{"compound": "CrPb4S2Te3", "space_group": "I4mm, #107", "method": "GGA-PBEsol", "cell volume [Å³]": 572.7, "number of atoms in the cell": 20}
{"compound": "bismuth scandate (BiScO3)", "space_group": "R3c, #161", "method": "HSE", "cell volume (hexagonal axes) [Å³]": 418.1, "number of atoms in the cell": 30}
{"compound": "CaAl2SiSn", "space_group": "P3m1, #156", "method": "N12", "cell volume [Å³]": 110.8, "number of formula units Z": 1}
{"compound": "cesium rubidium potassium oxide CsRbK2O4", "space_group": "C2, #5", "method": "MACE-MPA-0 (machine-learned potential)", "cell volume [Å³]": 370.7, "number of formula units Z": 2}